Calculated properties

crystal; symmetry; method; absorption cross section per unit volume of a small sphere in water from 400 to 700 nm [μm²/μm³]; absorption cross section per unit volume of a small sphere in water from 700 to 1350 nm [μm²/μm³]
cubic Ti6Rh7Ga16; Fm-3m, #225; DFT (r2SCAN); 18; 4.4